Calculated properties

According to DFT-PBEsol, a (010)-oriented surface of Ga₃Al₂NP₄ in Cm, No. 8 (3.7 Å film) has a surface ionization potential of 5.91 eV.
At the OFR2 level, B replacing Al in orthorhombic AgAlO₂ (1 in 8) shows a calculated largest eigenvalue gap in the neighborhood of the Fermi level of 0.850 eV and a calculated gap between the highest occupied and lowest unoccupied levels of 0.850 eV. Experiment gives undoped AgAlO2 (orthorhombic β, Pna21) a band gap of 2.95 eV.
According to DFT (r2SCAN), CaNi6Sn6 in Immm has a Ca-site Vzz of -1.11 ×10²¹ V/m², a Ca quadrupolar asymmetry parameter ηQ of 0.21, a modulus of the calcium nuclear quadrupole coupling e²Qq/h of 1.09 MHz and a highest NQR transition frequency for Ca of 0.233 MHz.
At the DFT (r2SCAN) level, PbSi2Ge3 in C2221 shows a formation energy from the elements of 0.14 eV per atom.
According to r2SCAN+U shifted to the HSE06 gap, LiAgMoCl6 in P-31c has a calculated absorption onset relative to the band gap of 0.20 eV, a photon energy at which the direct absorption coefficient reaches 10 μm⁻¹ of 3.71 eV, a linear absorption coefficient (direct transitions, 589 nm) of 2.6 per μm and a photovoltaic efficiency limit of a 0.5 μm film from direct optical transitions of 25.8 %.
At the r2SCAN+rVV10, against HSE06's band edges level, vanadium replacing Mg in Mg₃Se₂S in Cc, No. 9 shows a donor energy level below the bottom of the conduction band of 1.67 eV and a depth of the deepest CTL from the closest band edge of 1.67 eV.
According to hybrid DFT (HSE06), MgY₂ScAs in P4/mmm, No. 123 (remark: without LO-TO splitting) has a highest Γ-point phonon frequency of 377 1/cm.
At the r2SCAN+U level, NaCrVCl₆ in P3̄1c, No. 163 shows a Curie point Tc of 44 K, a molecular-field ordering temperature of 97 K, a θCW of 97 K, a spin-wave bandwidth of 33 meV, a spin-wave stiffness constant D of 21 meV Å² and an exchange stiffness A of 0.24 pJ/m.